| Crystal | Method | Electron drift mobility in the field direction from Monte Carlo simulation [cm2/V·s] | Mean electron energy ⟨E⟩ (F = 300 kV/cm) [eV] | Average electron transit velocity for the first 50 nm traveled in a 300 kV/cm field [10⁷ cm/s] | Electron drift velocity v$_{d}$ at E = 300 kV/cm [10⁷ cm/s] |
|---|---|---|---|---|---|
| layered perovskite distrontium titanate | ensemble Monte Carlo (on r²SCAN's valleys corrected by HSE06) | 85 | 0.057 | 1.133 | 1.16 |